compound, space group, functional, result
FePt2N, #129, r²SCAN, largest local moment 3.09 μB; saturation magnetisation μ_0M_s 0.00 T; absolute DOS spin polarization at E_F 0.00 %; energetic preference for ferromagnetism over the lowest-lying alternative ordering -19.1 meV per magnetic atom
NaCr2Tc4O5F13, #5, r2SCAN+U, largest local moment 2.38 μB; saturation magnetisation μ_0M_s 0.00 T